In2AsSb (P3m1, #156)
functional: PET-MAD-S 1.6 (machine-learned potential)
cell volume V: 126.3 Å³
number of formula units Z: 1

Al3NbO6 (Cmcm)
functional: r²SCAN
cell volume: 1190 Å³
number of atoms in the cell: 120

strontium hafnium tin oxide (Sr3HfSn2O9) (Cmmm, #65)
functional: SevenNet-0 (machine-learned potential)
unit cell volume: 420.5 Å³
number of formula units Z: 2

Na-Ag-Sn compound Na2AgSn (P63/mmc, #194)
functional: PET-MAD-S 1.6 (machine-learned potential)
unit cell volume (8 atoms): 205.6 Å³

Hf-W-In compound HfWIn4 (F-43m, #216)
functional: GGA-PBEsol
cell volume (Z = 4): 492.3 Å³

magnesium tin oxide (Mg2Sn3O8) (C2/m, #12)
functional: LDA
volume of the conventional unit cell: 316.6 Å³
number of atoms in the cell: 26
volume per atom: 12.18 Å³

tantalum telluride (Ta2Te9) (P-1, #2)
functional: r²SCAN+rVV10
conventional cell volume (Z = 2): 720.7 Å³

Nb-Ru compound Nb2Ru (P4/mmm, #123)
functional: LDA
volume of the conventional unit cell: 95.41 Å³
number of formula units Z: 2

sodium phosphide (Na3P) (Pm-3m, #221)
functional: GGA-PBEsol
volume of the unit cell (Z = 1): 162.9 Å³
volume per atom: 40.73 Å³

BaCaMgTeO6 (F-43m, #216)
functional: GGA-PBEsol
unit cell volume: 504.3 Å³
number of formula units Z: 4

Ni-In-Bi compound Ni6InBi (Pmm2, #25)
functional: PET-OMat-S (machine-learned potential)
unit cell volume: 107.6 Å³
number of atoms in the cell: 8

Mg-V-Ru compound MgV2Ru3 (P4/mmm, #123)
functional: r²SCAN+rVV10
volume of the unit cell: 82.74 Å³
number of formula units Z: 1

ordered Mg0.5Cd0.5GeP2 (I-4, #82)
functional: r²SCAN
unit cell volume: 355.8 Å³
number of atoms in the cell: 16

Nb-W compound Nb5W4 (I4/mmm, #139)
functional: GGA-PBEsol
unit cell volume (18 atoms): 298.6 Å³

β-Al2TiO5 (Cmcm, #63)
functional: MACE-MPA-0 (machine-learned potential)
volume of the unit cell (32 atoms): 335.6 Å³

In4PS8 (F-43m, #216)
functional: r²SCAN
volume of the conventional unit cell (52 atoms): 1181 Å³
volume per atom: 22.71 Å³